DFT results

formula	space group	case	theory	remark	result
tetragonal Ga₄ZnNi₅	#123	-	r²SCAN	-	Zn-site Vzz 0.61 ×10²¹ V/m²; Zn quadrupolar asymmetry parameter ηQ 0.00; Zn NQCC (absolute value) 1.81 MHz; highest-frequency Zn NQR line 0.544 MHz
rhombohedral MnTiS₃O₁₂	#161	-	r2SCAN+U	-	largest local spin moment inside an integration sphere 4.27 μB; average spin splitting in the highest 1 eV of occupied states 0.000 eV; mean spin-splitting energy over the first 1 eV of the unoccupied bands 0.001 eV; energy difference E_non-AM − EAM between the most stable non-altermagnetic and altermagnetic orders 0.6 meV per magnetic atom
Zr7Te	Fm-3m	(111) surface	r²SCAN	-	surface energy per unit area 1.41 J m-2
tetragonal In₄YSr₃	#123	-	r²SCAN	-	width of the energy range where the principal components of Re ε differ in sign 0.00 eV; average imaginary part of the interband relative permittivity (800–2500 nm) 24
orthorhombic Pt₂Rh₃W₃	#47	-	r²SCAN	-	width of the energy range where the principal components of Re ε differ in sign 0.00 eV; average imaginary part of the interband relative permittivity (800–2500 nm) 76
Y2NiIn8	P4/mmm	-	r²SCAN	-	superconducting gap Δ 0.016 meV; λL 47 nm; coherence length in the superconducting state 7100 nm; phonon-enhanced Sommerfeld coefficient 14 mJ/(K² mol of formula units); density of states at the Fermi level for both spins 0.40 per eV per atom; intraband plasma frequency Ωp 4.9 eV
rhombohedral Al₂KRbCl₈	#148	-	r2SCAN+rVV10 shifted to the HSE06 gap	-	lowest photon energy with direct absorption coefficient α_dir ≥ 1 μm⁻¹ 7.14 eV; calculated absorption onset relative to the band gap 0.21 eV; lowest photon energy with direct absorption coefficient α_dir ≥ 10 μm⁻¹ 7.85 eV; 589 nm absorption coefficient due to k-conserving transitions 0.00 per μm; maximum theoretical PV efficiency for a 0.5-micrometer-thick absorber (direct absorption only) 0.0 %
tetragonal RuK₄O₄	#87	-	r²SCAN	-	Ru NQCC (absolute value) 7.96 MHz; highest-frequency Ru NQR line 2.39 MHz; O-site Vzz -2.19 ×10²¹ V/m²; O quadrupolar asymmetry parameter ηQ 0.75; O NQCC (absolute value) 1.35 MHz; highest-frequency O NQR line 0.373 MHz
hexagonal Sn₂FeSc₆	#189	-	r²SCAN	-	11 component of the elastic stiffness tensor in Voigt notation 133 GPa; 12 component of the elastic stiffness tensor in Voigt notation 36.1 GPa; 13 component of the elastic stiffness tensor in Voigt notation 56.8 GPa; 33 component of the elastic stiffness tensor in Voigt notation 90.8 GPa; 44 component of the elastic stiffness tensor in Voigt notation 58.4 GPa
monoclinic Ge₄SeS₃	#6	hole-type charge carriers	r2SCAN + spin-orbit coupling	The undoped crystal's own electrons and holes change the coefficient by 10 μV/K or more up to 10¹⁹ per cm³ at 900 K, and the second set's often at heavier doping and lower temperature too. Those values hang on the gap, and on giving electrons and holes the same relaxation time. r2SCAN usually makes a gap too narrow. HSE06 gives these bands a gap of 1.05 eV	Seebeck coefficient (1e+18 cm⁻³ doping, 300 K) 506 uV/K; Seebeck coefficient (1e+19 cm⁻³ doping, 300 K) 314 uV/K; Seebeck coefficient (1e+20 cm⁻³ doping, 300 K) 154 uV/K; Seebeck coefficient (1e+21 cm⁻³ doping, 300 K) 67 uV/K
rhombohedral SnCuCl₆	#148	-	SevenNet-l3i5 (machine-learned potential)	without LO-TO splitting	top zone-centre optical mode 277 cm⁻¹
orthorhombic VAs	#63	-	r2SCAN, Reuss's bound at 300 K	-	r2SCAN Reuss-averaged bulk modulus at room temperature 97.4 GPa
orthorhombic Mg₆YSr	#38	-	r²SCAN	-	unscreened Drude plasma frequency ħω_p 3.94 eV; lowest unscreened intraband plasma energy over electric-field directions 3.84 eV; lowest plasmon frequency 10.51 eV; Q_LSP (−ε′/ε″) at 633 nm 1.2; percentage of solar radiation absorbed by an opaque slab 29 %; visible light transmission (VLT) through a 10 nm film 37 %
orthorhombic Ir₂NbScSb₂	#31	Mössbauer hyperfine parameters of 121Sb	r²SCAN	-	site-averaged isomer shift δIS (rel. to InSb) 2.65 mm/s
Rb2SeI4	I4/mmm	-	r2SCAN+rVV10	-	ΔEf -0.96 eV/atom
rhombohedral Pb₂SrBr₆	#166	-	rVV10	-	ΔEf -1.58 eV/atom
rhombohedral LaKS₂	#166	-	r2SCAN+rVV10	-	11 component of the elastic stiffness tensor in Voigt notation 88.8 GPa; 12 component of the elastic stiffness tensor in Voigt notation 26.8 GPa; 13 component of the elastic stiffness tensor in Voigt notation 24.9 GPa; 33 component of the elastic stiffness tensor in Voigt notation 58.3 GPa; 44 component of the elastic stiffness tensor in Voigt notation 25.4 GPa; 14 component of the elastic stiffness tensor in Voigt notation 8.1 GPa
monoclinic Ni₂Mg₅Y₄	#10	-	r²SCAN	-	interband contribution to ε2 at 3 eV 9.5; interband contribution to ε2 at 5 eV 4.2
rhombohedral CrIn₃S₆	#146	-	r²SCAN	-	mean-field transition temperature TMF 16 K; Curie–Weiss temperature -4.8 K
AlN	-	interstitial nitrogen paired with germanium incorporated on the aluminum sublattice	HSE06	-	M_tot (q = +2) 2 μB; M_tot (q = +1) 1 μB; M_tot (q = 0) 0 μB; M_tot (q = -2) 0 μB
RbCl2F	Cm	-	r²SCAN	-	lattice parameter a 8.331 Å; lattice parameter b 4.604 Å; lattice parameter c 6.770 Å; density 2.319 g cm⁻³; mean nearest-neighbour distance 2.250 Å; β (conventional cell) 104.7 deg
tetragonal AgPd₂Sr₅	#140	-	r²SCAN	-	ΔEf -0.41 eV/atom
orthorhombic BaP₁₀	#36	-	r²SCAN	-	44 component of the elastic stiffness tensor in Voigt notation 15.5 GPa; 55 component of the elastic stiffness tensor in Voigt notation 22.5 GPa; 66 component of the elastic stiffness tensor in Voigt notation 9.4 GPa
Zr3RhPd2Al3	P-62m	-	r²SCAN	-	Zr 4d orbital occupancy per atom 2.9; occupied Zr 4d band centre relative to EF -2.31 eV; Rh 4d orbital occupancy per atom 8.5; occupied Rh 4d band centre relative to EF -3.03 eV; Pd 4d orbital occupancy per atom 9.1; occupied Pd 4d band centre relative to EF -4.12 eV